Calculated properties

At the PET-MAD, harmonic, on a structure that the potential relaxed and DFT didn't level, Y$_{5}$C$_{3}$P (space group Pbam, No. 55) shows a first phononic band gap edge ratio from a machine-learned interatomic potential (upper/lower, 1 when there is no gap) of 1, a ZPE (MLIP) of 43.8 meV atom⁻¹ and a vibrational entropy at 298 K from a machine-learning potential of 242.1 J/(mol K).
At the a learned potential, harmonic, on a structure that the potential relaxed and DFT didn't level, SbTeSe$_{4}$ (space group P2/m, No. 10) shows a first phononic band gap edge ratio from a machine-learned interatomic potential (upper/lower, 1 when there is no gap) of 1, a ZPE (MLIP) of 20.6 meV atom⁻¹ and a vibrational entropy at 298 K from a machine-learning potential of 263.4 J/(mol K).